Simulation summary

With MACE-MPA-0 (machine-learned potential), we obtain for tetragonal Ru₂Co₂PtAl₅ (P4mm, No. 99) a unit-cell volume (10 atoms) of 130.1 Å³ and a volume per atom of 13.01 Å³.